Computed values

rhodium dioxide(110) surface (RhO2) (space group Pa3̄, cubic), 3.4 Å thick film | PBEsol+DMFT | electronic heat capacity coefficient γ: 4.086 mJ/(mol K²)
Ga4BiAs3 (space group Amm2) | r2SCAN+rVV10 | energy above hull: 61 meV/atom | cohesive energy: 3.25 eV/atom | states at Fermi level: 0.01 per eV per atom | unenhanced Sommerfeld coefficient: 0.16 mJ/(mol K²) | density: 6.01 g/cm³ | formation energy with spin-orbit coupling: -0.262 eV/atom
Cd₂Pd₃Ni₃ (space group P3̄m1, trigonal), superlattice with 2/2 periodicity | PBEsol+DMFT | electronic heat capacity coefficient γ: 71.848 mJ/(mol K²)
CrHf₅Sb₂ (space group I4/mcm, tetragonal) | r²SCAN | energy above hull: 16 meV/atom | cohesive energy: 5.45 eV/atom | states at Fermi level: 0.60 per eV per atom | unenhanced Sommerfeld coefficient: 11.28 mJ/(mol K²) | density: 11.84 g/cm³ | formation energy with spin-orbit coupling: -0.403 eV/atom
MnFe3Co (space group Imm2) | PBEsol+DMFT | electronic heat capacity coefficient γ: 38.225 mJ/(mol K²)
Ag₂TeS (space group C2, monoclinic) | r²SCAN | energy above hull: 58 meV/atom | cohesive energy: 2.78 eV/atom | states at Fermi level: 0.34 per eV per atom | unenhanced Sommerfeld coefficient: 3.20 mJ/(mol K²) | density: 6.68 g/cm³ | formation energy with spin-orbit coupling: -0.038 eV/atom
CrB-type niobium monoboride (NbB) | PBEsol+DMFT | electronic heat capacity coefficient γ: 1.300 mJ/(mol K²); vs expt.: Sommerfeld coefficient = 1.55 mJ/(mol K²)
Ta₆C₅ (space group P3₁12, trigonal) | r²SCAN | energy above hull: 0.0 meV/atom | cohesive energy: 8.52 eV/atom | states at Fermi level: 0.25 per eV per atom | unenhanced Sommerfeld coefficient: 6.5 mJ/(mol K²) | density: 14.43 g/cm³ | formation energy with spin-orbit coupling: -0.713 eV/atom
CuTiHf₂ (space group P4/mmm, tetragonal) | r²SCAN | energy above hull: 58 meV/atom | cohesive energy: 5.38 eV/atom | states at Fermi level: 0.75 per eV per atom | unenhanced Sommerfeld coefficient: 7.04 mJ/(mol K²) | density: 10.69 g/cm³ | formation energy with spin-orbit coupling: -0.063 eV/atom
Zn₅Cu₂Ir (space group I4/mmm, tetragonal) | r²SCAN | energy above hull: 20 meV/atom | cohesive energy: 2.97 eV/atom | states at Fermi level: 0.26 per eV per atom | unenhanced Sommerfeld coefficient: 4.88 mJ/(mol K²) | density: 10.31 g/cm³ | formation energy with spin-orbit coupling: -0.177 eV/atom
ZnMnF6 (space group R-3) | r2SCAN+U | isochoric heat capacity (50 K): 26.4 J/(mol K) | isochoric heat capacity (100 K): 72.8 J/(mol K) | isochoric heat capacity (200 K): 132.0 J/(mol K) | isochoric heat capacity (298 K): 160.8 J/(mol K) | isochoric heat capacity (600 K): 188.0 J/(mol K) | isochoric heat capacity (1000 K): 195.2 J/(mol K)
chalcopyrite MgSiP2 (space group I-42d) | r²SCAN | mean linear thermal expansion coefficient at 300 K: 3.171 10⁻⁶/K | mean Grüneisen parameter at 300 K: 0.455 | heat capacity at constant pressure at 300 K: 82.80 J/(mol K) | entropy at 298.15 K: 86.80 J/(mol K)
ZnIr₃Mn₂ (space group P4/mmm, tetragonal) | PBEsol+DMFT (remark: not the ground state) | electronic heat capacity coefficient γ: 32.646 mJ/(mol K²)
ZnLa₂Se₄ (space group Fd3̄m, cubic) | r2SCAN+rVV10 | vibrational entropy (50 K): 46.9 J/(mol K) | vibrational entropy (100 K): 122.5 J/(mol K) | vibrational entropy (200 K): 228.2 J/(mol K) | vibrational entropy (298 K): 294.7 J/(mol K) | vibrational entropy (600 K): 415.1 J/(mol K) | vibrational entropy (1000 K): 503.3 J/(mol K)
Co₂KRbSe₄ (space group C2, monoclinic) | r2SCAN+rVV10 | energy above hull: 48 meV/atom | cohesive energy: 3.53 eV/atom | states at Fermi level: 0.35 per eV per atom | unenhanced Sommerfeld coefficient: 6.48 mJ/(mol K²) | density: 4.30 g/cm³
cobalt chromate (CoCrO4) (space group Cmcm, orthorhombic) | PBEsol+DMFT | electronic heat capacity coefficient γ: 27.732 mJ/(mol K²)
W₂NbGe₂Si₄ (space group Fmm2, orthorhombic) | PBEsol+DMFT | electronic heat capacity coefficient γ: 6.255 mJ/(mol K²)
ZnAgF₆ (space group P3̄1c, trigonal) | r²SCAN | isochoric heat capacity (50 K): 33.6 J/(mol K) | isochoric heat capacity (100 K): 88.0 J/(mol K) | isochoric heat capacity (200 K): 147.2 J/(mol K) | isochoric heat capacity (298 K): 171.2 J/(mol K) | isochoric heat capacity (600 K): 191.2 J/(mol K) | isochoric heat capacity (1000 K): 196.8 J/(mol K)
Nb₂AmCs₂O₇ (space group Cmcm, orthorhombic) | r²SCAN | energy above hull: 0.0 meV/atom | cohesive energy: 5.83 eV/atom | states at Fermi level: 0.25 per eV per atom | unenhanced Sommerfeld coefficient: 7.2 mJ/(mol K²) | density: 6.89 g/cm³ | formation energy with spin-orbit coupling: -2.790 eV/atom
CrRbCl₃ (space group P1̄, triclinic) | r2SCAN+U+rVV10 | vibrational entropy (50 K): 33.5 J/(mol K) | vibrational entropy (100 K): 81.5 J/(mol K) | vibrational entropy (200 K): 151.0 J/(mol K) | vibrational entropy (298 K): 197.0 J/(mol K) | vibrational entropy (600 K): 282.0 J/(mol K) | vibrational entropy (1000 K): 345.0 J/(mol K)
Ir₂Nb₂Ca (space group I4/mmm, tetragonal) | PBEsol+DMFT | electronic heat capacity coefficient γ: 7.515 mJ/(mol K²)
Sn₂GaGe (space group I4̄2d, tetragonal) | r²SCAN | energy above hull: 97 meV/atom | cohesive energy: 3.21 eV/atom | states at Fermi level: 0.51 per eV per atom | unenhanced Sommerfeld coefficient: 4.84 mJ/(mol K²) | density: 5.44 g/cm³ | formation energy with spin-orbit coupling: 0.095 eV/atom
Al₂Pd₃Sr₃ (space group Pnma, orthorhombic) | r²SCAN | energy above hull: 8 meV/atom | cohesive energy: 3.79 eV/atom | states at Fermi level: 0.38 per eV per atom | unenhanced Sommerfeld coefficient: 7.20 mJ/(mol K²) | density: 5.26 g/cm³
Y₄S₅ (space group I4/m, tetragonal) | r2SCAN+rVV10, harmonic, at constant volume | harmonic heat capacity at 298 K by r2SCAN: 205.2 J/(mol K)